First-principles data

At the r2SCAN with HSE06 band edges level, Mg replacing Al (Mg_Al) in brownmillerite Al2Ca2O5 (Wyckoff site 4a, (x, y, z) = (0, 0, 0.49), atomic chemical potentials minimizing the defect formation energy) (remark: further charges may be stable) shows a formation energy with Fermi level in mid gap of -0.57 eV. At the r2SCAN with HSE06 band edges level, dysprosium on the silver site in hexagonal Dy3AgGeS7 [P6_3] (in the growth that favours it most) (remark: further charges may be stable) shows a formation energy with Fermi level in mid gap of 1.86 eV. At the r2SCAN with HSE06 band edges level, U on Tm's site in Tm6UO12 [R-3] (in the growth that favours it most) (remark: further charges may be stable) shows a formation energy with Fermi level in mid gap of -2.20 eV. At the r2SCAN with HSE06 band edges level, Sn on Bi's site in SrBi2Nb2O9 [Cmc21] (in the growth that favours it most) shows a formation energy with Fermi level in mid gap of 0.91 eV. At the r2SCAN+rVV10 with HSE06 band edges level, the S self-interstitial (S_i) in Cd5S4Te [I-4m2] (in the growth regime where the defect forms most readily) shows a formation energy with Fermi level in mid gap of 1.63 eV. According to r2SCAN with HSE06 band edges, Cl on O's site in BaLa2O4 [Fd-3m] (in the growth that favours it most) (remark: further charges may be stable) has a formation energy with Fermi level in mid gap of -0.26 eV. According to r2SCAN with HSE06 band edges, Nb on the Ta site (Nb_Ta) in Cu6NbSe8Ta [F-43m] (in the growth regime where the defect forms most readily) has a formation energy with Fermi level in mid gap of 0.07 eV. At the r2SCAN with HSE06 band edges level, a C vacancy (V_C) in C2Cs2Pt [P-3m1] (in the growth regime where the defect forms most readily) shows a formation energy with Fermi level in mid gap of 2.73 eV. According to r2SCAN with HSE06 band edges, H at an interstitial site (H_i) in Mg6O8Sn [Fm-3m] (in the growth regime where the defect forms most readily) (remark: further charges may be stable; The perfect crystal gains by a distortion that a defect or a carrier set off in another calculation, so it is probably unstable at 0 K, and these numbers are for the undistorted form) has a formation energy with Fermi level in mid gap of 0.62 eV. According to r2SCAN+rVV10 with HSE06 band edges, Ba replacing Cs (Ba_Cs) in CsPo2Sb [P21/c] (in the growth regime where the defect forms most readily) has a formation energy with Fermi level in mid gap of 0.32 eV. According to r2SCAN with HSE06 band edges, Y on Sr's site in BaSr3F8 [Pm-3m] (in the growth that favours it most) (remark: further charges may be stable) has a formation energy with Fermi level in mid gap of -2.62 eV. According to r2SCAN with HSE06 band edges, interstitial H in Mg5CdS6 [C2/m] (in the growth that favours it most) (remark: further charges may be stable) has a formation energy with Fermi level in mid gap of 1.89 eV. According to r2SCAN with HSE06 band edges, Pm replacing Bi (Pm_Bi) in AgBi3O10P2 [P1] (Wyckoff 1a, (x, y, z) = (0.43, 0.19, 0.73), μi fixed by the compound's decomposition products) (remark: further charges may be stable) has a formation energy with Fermi level in mid gap of 0.30 eV. At the r2SCAN+rVV10 with HSE06 band edges level, Cr replacing Mg (Cr_Mg) in Mg2SeTe [Cm] (Wyckoff site 2a, (x, y, z) = (0.23, 0, 0.74), atomic chemical potentials minimizing the defect formation energy) shows a formation energy with Fermi level in mid gap of 1.00 eV. According to r2SCAN with HSE06 band edges, Mg replacing Ho (Mg_Ho) in Ho3PrS6 [P21/m] (Wyckoff site 2e at 0.16, 0.25, 0.59, growth conditions giving the lowest defect formation energy) (remark: further charges may be stable) has a formation energy with Fermi level in mid gap of 0.42 eV. According to r2SCAN with HSE06 band edges, an O vacancy (V_O) in Ruddlesden–Popper Ba3O7Sn2 (2b site (0, 0, 0.5), under growth conditions most favorable to the defect) (remark: further charges may be stable) has a formation energy with Fermi level in mid gap of -0.42 eV.